DFT results

## stannite Cu2HgGeS4 in I-42m, Li on Hg's site
HSE06 results
acceptor level (1−/0) above Ev: 0.04 eV
acceptor level (1−/0) below Ec: 1.05 eV

## Li2In2SiSe6 in Cc, monoclinic, point defect Cr(Li), at (0, 0.1, 0), Wyckoff 4a
HSE06 results
donor level (0/1+) above Ev: 1.85 eV
donor level (0/1+) below Ec: 0.60 eV

## TeO2 in C2/c, monoclinic, point defect F(O)
HSE06 results
transition level (1−/1+) above Ev: 2.68 eV
transition level (1−/1+) below Ec: 1.09 eV

## InP, nearest-neighbor Se(P)–Si(In) pair
HSE06 results
remark: at or just beyond a band edge in HSE06
transition level (0/2+) above Ev: 1.36 eV
transition level (0/2+) below Ec: -0.01 eV

## AgZn2GaSe4 in I-42m, tetragonal, point defect Si(Ga)
HSE06 results
donor level (0/1+) above Ev: 1.82 eV
donor level (0/1+) below Ec: 0.02 eV

## Zn(NH3)CO3 in Pna2_1, orthorhombic, point defect F(O), at (0.22, 0.97, 0.17), Wyckoff 4a
r2SCAN+rVV10 with HSE06 band edges results
transition level (1−/1+) above Ev: 3.15 eV
transition level (1−/1+) below Ec: 2.65 eV

## HfZrO4 in Pc, W on Hf's site, an ordered alloy
HSE06 results
remark: some electrons of W_Hf(-4) may be the host's own; some electrons of W_Hf(-6) may be the host's own; W_Hf(-6) may not be converged; the host may rearrange around W_Hf(-6)
transition level (6−/4−) above Ev: 5.54 eV
transition level (6−/4−) below Ec: 0.04 eV